r2SCAN+rVV10 predicts that HgGeSe (C2/m, no. 12) has a shortest Ge–Se bond length of 2.53 angstrom and a smallest mercury–mercury separation d_min of 2.85 angstrom.
PBEsol+D3(BJ)+U gives Mg2CdZnSe4 (I-42m) a volume per atom of 24.7 Å^3/atom.
r2SCAN meta-GGA predicts that K2NaNbOF5 (I4mm, no. 107) has a shortest Nb–O bond length of 1.77 angstrom, a shortest Nb–F bond length of 2.06 angstrom, a shortest Na–F bond length of 2.22 angstrom and a shortest K–F bond length of 2.87 angstrom.
r2SCAN+rVV10 predicts that Au2GeS3 (Cmc21, no. 36) has a centroid of the occupied S 3p PDOS (E_VBM = 0) of -3.87 eV.
r2SCAN+rVV10 predicts that vacancy-ordered double perovskite Rb2PdBr6 (Fm-3m) has a shortest Pd–Br bond length of 2.48 angstrom and a shortest Rb–Br bond length of 3.65 angstrom.
r2SCAN meta-GGA gives Ca2AgZn (Amm2, no. 38) a CIELAB lightness L* of 87, an a* coordinate in CIELAB color space of -1, a CIELAB b* of 4 and a CIELAB chroma C* of 4.
r2SCAN+rVV10 predicts that CsAuSnSe3 (C2/m, no. 12) has a mean Bader basin volume V_Bader of Cs of 40.6 Å3, a mean Bader basin volume V_Bader of Au of 29.3 Å3, a mean Bader basin volume V_Bader of Sn of 20.5 Å3 and a mean Bader basin volume V_Bader of Se of 36.1 Å3.
r2SCAN+rVV10 gives RbKReBr6 (P-31c, no. 163) a rubidium 4p occupation number per atom of 6.0, a centroid of the occupied Rb 4p PDOS (E_VBM = 0) of -9.75 eV, a potassium 3p occupation number per atom of 6.0, a centroid of the occupied K 3p PDOS (E_VBM = 0) of -12.95 eV, a rhenium 5d occupation number per atom of 5.1 and a centroid of the occupied Re 5d PDOS (E_VBM = 0) of -2.70 eV.